DFT results

gadolinium ditelluride (GdTe<sub>2</sub>) [P4/nmm, #129]; r2SCAN+rVV10; density 7.80 g cm⁻³
As<sub>2</sub>Se<sub>2</sub>S [Pnma, #62]; r2SCAN+rVV10; density 4.81 g cm⁻³; energy above the lowest-energy combination of other phases 53 meV/atom; cohesive energy per atom 3.01 eV atom⁻¹
MnW<sub>3</sub>B<sub>8</sub> [Fmmm, #69]; r2SCAN meta-GGA (remark: not the ground state); density 11.06 g cm⁻³; nearest-neighbor distance averaged over all atoms 1.959 Å; lattice parameter a 6.073 Å; b-axis lattice constant 6.517 Å; cell length c 10.52 Å; mean nearest-neighbour (NN) distance of manganese for a coordination number of 12 2.385 Å
GeSi [R-3m, #166]; r2SCAN meta-GGA; density 3.90 g cm⁻³; energy above the lowest-energy combination of other phases 14 meV/atom; cohesive energy per atom 4.26 eV atom⁻¹